We ran SevenNet-l3i5 (machine-learned potential) on AlNbO6Pb2 (Fm-3m) and found that its cell volume is 500.7 Å³ and its number of atoms in the cell is 40.
We ran PBE+D3(BJ) on AsIn2P (P-4m2) and found that its conventional cell volume is 107.3 Å³ and its number of atoms in the cell is 4.
When HfSi3O8 (Fmm2) is calculated with PET-MAD-S 1.6+D3(BJ) (machine-learned potential), the volume of the unit cell (Z = 4) is 969.4 Å³ and the volume per atom is 20.20 Å³.
We ran PBE0 on BiCl3Lu2O3 (P2_1/m) and found that its unit cell volume (18 atoms) is 366.5 Å³.
When tetragonal BIT is calculated with DFT (PBEsol), the unit-cell volume is 471.3 Å³ and the number of formula units Z is 2.
We ran DFT (r2SCAN) on TiPtAl (P63/mmc) and found that its unit-cell volume (6 atoms) is 91.92 Å³ and its volume per atom is 15.32 Å³.
We ran SOGGA on AlCr7FeTa3 (P3m1) and found that its unit cell volume (12 atoms) is 155.5 Å³.
We ran DFT (r2SCAN) on CdMg3S3Se (R3m) and found that its cell volume (hexagonal axes) is 578.4 Å³ and its number of formula units Z is 3.
When C3TiZr5 (R3) is calculated with DFT (PBEsol), the volume of the conventional unit cell (hexagonal axes) is 439.2 Å³ and the number of formula units Z is 3.
When FeLaSi2 (Cmcm) is calculated with DFT (r2SCAN), the unit cell volume is 297.6 Å³ and the number of atoms in the cell is 16.
We ran DFT (r2SCAN) on MgWO4·H2O (C2/c) and found that its cell volume V is 434.2 Å³ and its number of formula units Z is 4.
When CdSe3TeZn3 (Cm) is calculated with DFT (PBEsol), the unit cell volume is 402.4 Å³, the number of atoms in the cell is 16 and the volume per atom is 25.15 Å³.
When IrO6W (R-3) is calculated with r²SCAN+U, the unit cell volume (hexagonal axes, Z = 3) is 310.3 Å³ and the volume per atom is 12.93 Å³.
We ran r²SCAN+rVV10 on Bi2STe2 (C2/m) and found that its volume of the conventional unit cell (20 atoms) is 642.4 Å³ and its volume per atom is 32.12 Å³.
When trigonal trimagnesium diarsenide is calculated with hybrid DFT (HSE06), the conventional cell volume is 105.9 Å³, the number of atoms in the cell is 5 and the volume per atom is 21.18 Å³.
We ran DFT (r2SCAN) on Co7Fe2Si3 (Immm) and found that its volume of the unit cell (Z = 2) is 258.7 Å³ and its volume per atom is 10.78 Å³.